{"compound": "jacutingaite (HgPt2Se3)", "method": "r2SCAN+rVV10", "theoretical density [g/cc]": 10.93, "formation energy ΔEcp relative to the most competing phases [meV atom⁻¹]": -55, "atomization energy per atom [eV atom⁻¹]": 3.94, "D(EF) [per eV per atom]": 0.11, "measured": "density = 10.9 g/cm³ (jacutingaite, synthetic)"}
{"compound": "B2 W0.5Mo0.5", "method": "PBE", "bulk modulus B0 [GPa]": 282}
{"compound": "NaCl-type HfC", "system": "+1% equibiaxial strain in (001)", "method": "PET-OMAD-S (machine-learned potential)", "elastic strain energy [meV atom⁻¹]": 4.045, "average in-plane stress (σxx + σyy)/2 (tensile > 0) [GPa]": 5.250}
{"compound": "CsO", "space_group": "Immm", "system": "-1.2% equibiaxial strain in (001)", "method": "PBEsol", "calculated E_gap [eV]": 1.75}